{"formula": "cubic perovskite rubidium magnesium trifluoride", "xc": "the Bethe-Salpeter equation (on r2SCAN's bands)", "binding energy of the lowest singlet exciton by the Bethe-Salpeter equation [eV]": 1.406, "height of the first bright exciton above the lowest singlet [meV]": 0.000, "separation of the lowest singlet from the first that isn't dark [meV]": 0.000, "total oscillator strength of the first bright exciton [per nm³]": 16.19, "best-polarised oscillator strength of the first bright exciton [per nm³]": 16.2, "height of the lowest singlet exciton above the lowest triplet [meV]": 268.7}
{"formula": "elpasolite ScKCs2Cl6", "sg": "Fm-3m", "xc": "the Bethe-Salpeter equation (on r2SCAN's bands)", "binding energy of the lowest singlet exciton by the Bethe-Salpeter equation [eV]": 2.115, "height of the first bright exciton above the lowest singlet [meV]": 408, "total oscillator strength of the first bright exciton [per nm³]": 1.11, "height of the lowest singlet exciton above the lowest triplet [meV]": 131.0}
{"formula": "triclinic strontium metagermanate (SrGeO3)", "sg": "P-1", "case": "gap: G0W0", "xc": "the Bethe-Salpeter equation (on r2SCAN's bands)", "binding energy of the lowest singlet exciton by the Bethe-Salpeter equation [eV]": 0.865}
{"formula": "rhombohedral AcBa2SbO6", "sg": "R-3", "xc": "the Bethe-Salpeter equation (on r2SCAN's bands)", "binding energy of the lowest singlet exciton by the Bethe-Salpeter equation [eV]": 0.689, "height of the first bright exciton above the lowest singlet [meV]": 448, "total oscillator strength of the first bright exciton [per nm³]": 4.44, "best-polarised oscillator strength of the first bright exciton [per nm³]": 6.7, "height of the lowest singlet exciton above the lowest triplet [meV]": 237.1}
{"formula": "tetragonal ScCsH4", "sg": "P4/mmm", "xc": "the Bethe-Salpeter equation (on r2SCAN's bands)", "binding energy of the lowest singlet exciton by the Bethe-Salpeter equation [eV]": 0.652}
{"formula": "AgTiO2F", "sg": "Ima2", "xc": "the Bethe-Salpeter equation (on r2SCAN's bands)", "binding energy of the lowest singlet exciton by the Bethe-Salpeter equation [eV]": 0.405, "height of the first bright exciton above the lowest singlet [meV]": 0.000, "total oscillator strength of the first bright exciton [per nm³]": 0.94, "best-polarised oscillator strength of the first bright exciton [per nm³]": 2.8}
{"formula": "rhombohedral Ba3NaS3Br", "sg": "R3m", "xc": "the Bethe-Salpeter equation (on r2SCAN's bands)", "binding energy of the lowest singlet exciton by the Bethe-Salpeter equation [eV]": 0.370, "height of the lowest singlet exciton above the lowest triplet [meV]": 15.8}
{"formula": "cubic RbCsS", "sg": "F-43m", "xc": "the Bethe-Salpeter equation (on r2SCAN's bands)", "binding energy of the lowest singlet exciton by the Bethe-Salpeter equation [eV]": 0.663}
{"formula": "tetragonal GaCs2BrF4", "sg": "P4/mmm", "xc": "the Bethe-Salpeter equation (on r2SCAN's bands)", "binding energy of the lowest singlet exciton by the Bethe-Salpeter equation [eV]": 0.540, "height of the lowest singlet exciton above the lowest triplet [meV]": 1.9}
{"formula": "tetragonal HgK2O2", "sg": "I4/mmm", "xc": "the Bethe-Salpeter equation (on r2SCAN's bands)", "binding energy of the lowest singlet exciton by the Bethe-Salpeter equation [eV]": 1.457, "height of the lowest singlet exciton above the lowest triplet [meV]": 416.3}
{"formula": "L-antimony(III) oxide fluoride", "xc": "the Bethe-Salpeter equation (on r2SCAN's bands)", "binding energy of the lowest singlet exciton by the Bethe-Salpeter equation [eV]": 0.475, "height of the first bright exciton above the lowest singlet [meV]": 0.000, "total oscillator strength of the first bright exciton [per nm³]": 0.77, "best-polarised oscillator strength of the first bright exciton [per nm³]": 2.3, "height of the lowest singlet exciton above the lowest triplet [meV]": 600.1}
{"formula": "CuNbOCl4", "sg": "C2", "xc": "the Bethe-Salpeter equation (on r2SCAN's bands)", "binding energy of the lowest singlet exciton by the Bethe-Salpeter equation [eV]": 0.370, "height of the lowest singlet exciton above the lowest triplet [meV]": 29.4}
{"formula": "columbite-type magnesium metavanadate", "case": "gap: G0W0", "xc": "the Bethe-Salpeter equation (on r2SCAN's bands)", "binding energy of the lowest singlet exciton by the Bethe-Salpeter equation [eV]": 0.682, "height of the first bright exciton above the lowest singlet [meV]": 0.000, "separation of the lowest singlet from the first that isn't dark [meV]": 0.000, "total oscillator strength of the first bright exciton [per nm³]": 0.51, "best-polarised oscillator strength of the first bright exciton [per nm³]": 1.5, "height of the lowest singlet exciton above the lowest triplet [meV]": 358.5}
{"formula": "KH", "sg": "P63/mmc", "xc": "the Bethe-Salpeter equation (on r2SCAN's bands)", "binding energy of the lowest singlet exciton by the Bethe-Salpeter equation [eV]": 1.217, "height of the first bright exciton above the lowest singlet [meV]": 0.000, "total oscillator strength of the first bright exciton [per nm³]": 8.26, "best-polarised oscillator strength of the first bright exciton [per nm³]": 12.4, "height of the lowest singlet exciton above the lowest triplet [meV]": 405.1}
{"formula": "tetragonal BeCN2", "sg": "I-42d", "xc": "the Bethe-Salpeter equation (on r2SCAN's bands)", "binding energy of the lowest singlet exciton by the Bethe-Salpeter equation [eV]": 1.254, "height of the first bright exciton above the lowest singlet [meV]": 322, "total oscillator strength of the first bright exciton [per nm³]": 0.70, "best-polarised oscillator strength of the first bright exciton [per nm³]": 2.1, "height of the lowest singlet exciton above the lowest triplet [meV]": 679.7}
{"formula": "cubic N2H8Te", "sg": "Fm-3m", "xc": "the Bethe-Salpeter equation (on r2SCAN's bands)", "binding energy of the lowest singlet exciton by the Bethe-Salpeter equation [eV]": 0.592, "height of the first bright exciton above the lowest singlet [meV]": 0.000, "total oscillator strength of the first bright exciton [per nm³]": 5.02}